Simulation summary

- BaPtSO6 (P312): r²SCAN unit-cell volume (Z = 1) 121.5 Å³
- SrMg3La2 (P4/mmm): r²SCAN unit-cell volume (6 atoms) 199.7 Å³, volume per atom 33.29 Å³
- La2Ni2In (Cmmm): GGA-PBE unit-cell volume 234.3 Å³, number of atoms in the cell 10
- Cd2HfTiO6 (I4/m): SevenNet-0 (machine-learned potential) unit-cell volume 244.4 Å³, number of formula units Z 2
- Sc3TaN4 (P3m1): r²SCAN unit-cell volume (Z = 1) 88.80 Å³, volume per atom 11.10 Å³
- Cu2HfS3 (P21/m): HSE unit-cell volume (12 atoms) 235.6 Å³
- Al2TaNbS8 (Immm): SevenNet-l3i5 (machine-learned potential) unit-cell volume (24 atoms) 488.4 Å³
- CuMn2BiSe4 (Cm): GGA-PBEsol unit-cell volume 382.6 Å³, number of formula units Z 2
- V3TaN (Pm-3m): HSE unit-cell volume 61.97 Å³, number of atoms in the cell 5
- LiPu2Nb3N6 (C2/m): r²SCAN unit-cell volume 287.3 Å³, number of formula units Z 2
- B8P3As2Sb3 (P3m1): PET-MAD-S 1.6 (machine-learned potential) unit-cell volume 233.0 Å³, number of atoms in the cell 16, volume per atom 14.56 Å³
- BaCu2O2 (I41/amd): r²SCAN unit-cell volume 329.4 Å³, number of atoms in the cell 20, volume per atom 16.47 Å³
- InGaPSb (Cm): PET-MAD-S 1.6 (machine-learned potential) unit-cell volume 436.3 Å³, number of atoms in the cell 16
- cotunnite (PbCl2) (Pnma): r²SCAN unit-cell volume (12 atoms) 320.6 Å³, volume per atom 26.72 Å³
- Pt2Te2SeS (Pm): r²SCAN unit-cell volume 137.1 Å³, number of atoms in the cell 6
- CdHg4Se4Te (Imm2): GGA-PBEsol unit-cell volume 596.3 Å³, number of atoms in the cell 20
- Al3InO6 (Pc): SevenNet-0+D3(BJ) (machine-learned potential) unit-cell volume 184.7 Å³, number of formula units Z 2
- Rb4NiV2O6 (C2/m): PBE+U unit-cell volume 530.7 Å³, number of atoms in the cell 26, volume per atom 20.41 Å³
- KSrLaV2O8 (R3m): r²SCAN unit-cell volume (hexagonal axes, 39 atoms) 544.8 Å³, volume per atom 13.97 Å³
- FePd3Cu (Cmcm): r²SCAN unit-cell volume 276.1 Å³, number of formula units Z 4
- 2H-silver: SevenNet-l3i5 (machine-learned potential) unit-cell volume 36.11 Å³, number of atoms in the cell 2, volume per atom 18.05 Å³
- Ba4SrAg2 (P21/m): r²SCAN unit-cell volume 673.8 Å³, number of atoms in the cell 14
- BaCuSn3 (I4mm): r²SCAN unit-cell volume 269.2 Å³, number of formula units Z 2
- HgAl2Se4 (C2): GGA-PBEsol unit-cell volume (Z = 2) 354.9 Å³